- YScSe2 (P4/mmm): GGA-PBEsol bulk modulus 88 GPa
- dicesium disulfide (Cs2S2) (P4_12_12): HSE theoretical band gap 3.16 eV
- Ga3Pd2Sr3 (Cmcm): r²SCAN reflectance (450 nm) 51 %, reflectance (550 nm) 57 %, reflectance (633 nm) 59 %, reflectance (650 nm) 59 %
- CuSrLiO2 (P2/c): r²SCAN energy above hull 92 meV/atom, cohesive energy 4.48 eV/atom, density 4.74 g/cm³
- Mo3S2Se2 (R-3), randomly mixed alloy: r²SCAN mixing energy 4.4 meV/atom, interaction parameter 0.031 eV per shared site, density 5.84 g/cm³, volume above Vegard's law 0.1 %
- RuHf3 (Immm): DFT-LDA (remark: doubtful: it includes the strain energy of another functional's geometry) formation energy -0.32 eV/atom
- In2ZnMg3 (Ibam): r²SCAN permittivity at 633 nm (ε1) -24, permittivity at 633 nm (ε2) 43
- FePt0.75Pd0.25 (P4/mmm), random alloy: r²SCAN mean nearest neighbour distances (Fe–Pt) 2.68 Å, mean nearest neighbour distances (Fe–Pd) 2.69 Å, mean nearest neighbour distances (Pt–Pt) 2.74 Å, mean nearest neighbour distances (Pt–Pd) 2.74 Å, mean nearest neighbour distances (Pd–Pd) 2.72 Å
- Zr3HfSb2 (P-4m2): r²SCAN electrons per atom (filled shells, Sb 5p) 3.6, band centre from the Fermi level (filled shells, Sb 5p) -3.89 eV
- Pd8NiCo2 (C2/m): HSE theoretical band gap 0.00 eV
- skippenite (Bi2TeSe2), V_Te defect: r2SCAN+rVV10 with HSE06 band edges zero phonon line (hole capture at charge 0) 0.67 eV, relaxation energy (hole capture at charge 0) 0.31 eV, mean phonon energy (hole capture at charge 0) 12 meV, lower bound on the Huang Rhys factor (hole capture at charge 0) 26.4, classical barrier to nonradiative capture (hole capture at charge 0) 0.10 eV, emission peak if radiative (hole capture at charge 0) 0.36 eV
- magnesium bromide (MgBr2) (P-3m1), at T = 300 K: r2SCAN+rVV10 median speed (heat carriers along the best direction) 1.8 km/s, median lifetime (heat carriers along the best direction) 7.9 ps